BaSi2O5(100) grown on LiO(10-10) | r²SCAN+rVV10 | work of separation: 0.691 J/m² | shortest distance across: 2.04 Å | interface dipole: 0.221 eV
I-42d CuAlS2(110) on Fm-3m K2Se(110) | r²SCAN+rVV10 | work of separation: 0.78 J/m² | shortest distance across: 2.39 Å | interface dipole: 2.75 eV
LaCd(100) grown on CuCrO2(1-102) | r²SCAN+rVV10 (remark: this method failed a lab check: work of separation) | work of separation: 2.30 J/m²
BP(110) grown on HgCdTe2(112) [zincblende (110)], fit 3 | r²SCAN+rVV10 | work of separation: 0.725 J/m² | shortest distance across: 2.37 Å | interface dipole: 0.887 eV
HgIn(11-20) grown on MoP(10-10) | r²SCAN+rVV10 | work of separation: 1.36 J/m² | shortest distance across: 2.62 Å | contact potential: -1.39 eV
P-4m2 CdZnTe2(100) [zincblende (110)] on Pnma Sr2Si(100) | r²SCAN+rVV10 | work of separation: 1.40 J/m² | shortest distance across: 2.42 Å | interface dipole: 2.10 eV
NiAl(110) grown on CoGa(110) | r²SCAN+rVV10 | work of separation: 3.84 J/m² | shortest distance across: 2.44 Å | contact potential: -0.153 eV
RuSb2(110) grown on InGaP2(112) [zincblende (110)] | r²SCAN+rVV10 | work of separation: 0.92 J/m² | shortest distance across: 2.49 Å | interface dipole: -0.43 eV
P-3m1 HfS2(0001) on R-3m Bi2Te2S(0001) | r²SCAN+rVV10 | work of separation: 0.24 J/m² | shortest distance across: 3.58 Å | interface dipole: 0.11 eV
hexagonal GaN(11-20) grown on 4H SiC(11-20), fit 2 | r²SCAN+rVV10 | work of separation: 4.73 J/m² | shortest distance across: 1.79 Å | interface dipole: -1.05 eV
Pnma NiSi(001) on P2/c InNbO4(010) | r²SCAN+rVV10 (remark: this method failed a lab check: work of separation) | work of separation: 2.27 J/m²
MnAl(001) grown on Au(100), fit 3 | r²SCAN+rVV10 | work of separation: 3.82 J/m² | shortest distance across: 2.74 Å | contact potential: -1.46 eV
AgAuF4(112) grown on rhombohedral InSe(0001) | r²SCAN+rVV10 | work of separation: 0.32 J/m² | shortest distance across: 2.81 Å | interface dipole: 0.70 eV
P21/c XeF4(100) on F-43m BN(110) | r²SCAN+rVV10 | work of separation: 1.60 J/m² | shortest distance across: 1.33 Å | interface dipole: 1.49 eV
In(101) in contact with TiSi2(010) (C54 structure) | r²SCAN+rVV10 | work of separation: 1.67 J/m² | work of adhesion (at most twice the metal's surface energy): 1.03 J/m² | contact angle: 0 degrees | spacing: 1.84 Å
P-4m2 Si3Ge(210) [diamond structure (310)] on P63/mmc SrAgP(10-12) | r²SCAN+rVV10 | work of separation: 1.51 J/m² | shortest distance across: 2.24 Å | interface dipole: 1.45 eV